r²SCAN run on Ir1 O4 Ta1 [I4₁md], Ir_Ta–Ta_Ir double antisite, charge: 0 finished: energy to exchange two nearby atoms = 0.10 eV
r2SCAN+rVV10 run on ordered ZnSnAs₁.₅P₀.₅ [C2], Sn_Zn–Zn_Sn double antisite, charge: 0 finished: energy to exchange two nearby atoms = 0.68 eV
r²SCAN run on MnP-type PdGe [Pnma], Ge_Pd–Pd_Ge double antisite, charge: 0 finished: energy to exchange two nearby atoms = 2.01 eV
r2SCAN+rVV10 run on AgInTe2 [I-42d], Ag and In on each other's sites, charge: 0 finished: energy to exchange two nearby atoms = 0.84 eV
r²SCAN run on Heusler Rh2MnGe [Fm-3m], Ge and Mn on each other's sites, charge: 0 finished: energy to exchange two nearby atoms = 0.98 eV